Computed values

| crystal | symmetry | functional | result |
|---|---|---|---|
| LaO | No. 176 | r2SCAN+rVV10 | energy above the convex hull 124 meV/atom; cohesive energy Ec 6.55 eV/atom; density ρ 5.15 g/cm3 |
| Cs2Tl3NpO6 | No. 12 | r2SCAN shifted to the HSE06 gap | long-wavelength limit of the optical refractive index n∞ 2.09; clamped-ion dielectric permittivity ε(∞) 4.38; n(589 nm) 2.18; long-wavelength birefringence 0.096; optical anisotropy Δn (589 nm) 0.104; photon energy at which the direct absorption coefficient reaches 1 μm⁻¹ 3.27 eV |